Computed values

Task: estimate the PBE result for cubic zinc sulphide.
Answer: unit cell volume (8 atoms) 161.8 Å³ and volume per atom 20.23 Å³

Q: What does PBE+D3(BJ) give for Pt2Re2S7Se (space group P3m1)?
A: The unit cell volume is 215.8 Å³ and the number of formula units Z is 1.

Q: What does r²SCAN give for Ba2Ca(BO3)2 (space group C2/m)?
A: The cell volume V is 304.5 Å³, the number of formula units Z is 2 and the volume per atom is 13.84 Å³.

Task: estimate the PBE result for cubic ZnNi2Zr3 (space group Fd-3m).
Answer: cell volume (96 atoms) 1634 Å³